DFT results

Formula	Symmetry	Case	Method	Remark	Result
AgInSn	C2/m	+1% uniaxial strain along [001]	GGA-PBEsol	-	cell volume per atom 24.1 Å3/atom
Ti2CoSi2	C2/m, no. 12	-	optB88-vdW	doubtful: it includes the strain energy of another functional's geometry	enthalpy of formation -0.72 eV atom⁻¹